First-principles data

We ran r2SCAN+U shifted to the HSE06 gap on Ba2MnPuO6 [Fm-3m] and found that its α at 589 nm (direct transitions only) is 38 per μm and its theoretical maximum power conversion efficiency of a 0.5 μm thick solar cell from direct absorption is 17.2 %.
We ran r2SCAN+rVV10 shifted to the HSE06 gap on Cu3TaPo4 [P-43m] and found that its α at 589 nm (direct transitions only) is 8.0 per μm and its theoretical maximum power conversion efficiency of a 0.5 μm thick solar cell from direct absorption is 14.1 %.
When GaCoTaLi [F-43m] is calculated with r2SCAN shifted to the HSE06 gap, the α at 589 nm (direct transitions only) is 7.1 per μm and the theoretical maximum power conversion efficiency of a 0.5 μm thick solar cell from direct absorption is 16.5 %.
When Pt3Hf3As4 [I-43d] is calculated with r2SCAN shifted to the HSE06 gap, the α at 589 nm (direct transitions only) is 46 per μm and the theoretical maximum power conversion efficiency of a 0.5 μm thick solar cell from direct absorption is 22.3 %.
When full-Heusler TiRu2Si is calculated with r2SCAN shifted to the HSE06 gap, the α at 589 nm (direct transitions only) is 14 per μm and the theoretical maximum power conversion efficiency of a 0.5 μm thick solar cell from direct absorption is 15.1 %.
When ZrIrSb [F-43m] is calculated with r2SCAN shifted to the HSE06 gap, the α at 589 nm (direct transitions only) is 0.00 per μm and the theoretical maximum power conversion efficiency of a 0.5 μm thick solar cell from direct absorption is 10.7 %.